First-principles data

[r²SCAN] LaAgW2O8 in P-1: conduction-band density-of-states effective mass = 2.9 m_e, Nc at room temperature = 1.2e+20 cm⁻³, spacing of the two lowest CBs = 0.61 eV, hole effective mass mh* = 1.7 m_e, valence band DOS mass = 2.1 m_e, effective DOS Nv (T = 300 K) = 7.5e+19 cm⁻³
[r2SCAN+rVV10] triclinic C15H8ClFO2 in #2: conduction-band density-of-states effective mass = 5.1 m_e, Nc at room temperature = 2.9e+20 cm⁻³, spacing of the two lowest CBs = 0.33 eV, hole effective mass mh* = 6.1 m_e, valence band DOS mass = 5.5 m_e, effective DOS Nv (T = 300 K) = 3.2e+20 cm⁻³